PET-OMat-S (machine-learned potential) gives rhombohedral TlSnBr3 (space group R3c) a volume of the unit cell (hexagonal axes) of 1195 Å³ and a number of atoms in the cell of 30.
HSE06 hybrid DFT predicts that Cd3HgTe4 (space group R3m) has a volume of the unit cell (hexagonal axes) of 848.1 Å³ and a number of formula units Z of 3.
HSE06 hybrid DFT gives tetragonal Cs2CuAuCl2Br4 (space group I4/mmm) a volume of the unit cell (20 atoms) of 671.1 Å³.
PET-OMat-S (machine-learned potential) predicts that trigonal Cr2TaWN4 (space group P3m1) has a volume of the unit cell (Z = 1) of 92.27 Å³.